Simulation summary

Compound; Space group; Functional; Unit cell volume (Z = 1) [Å³]
monoclinic Pb3Sb; No. 6; PET-OMAD-S (machine-learned potential); 117.0